When Ge5Si (Imm2) is calculated with optB86b-vdW, the volume of the conventional unit cell (Z = 2) is 278.5 Å³ and the volume per atom is 23.21 Å³.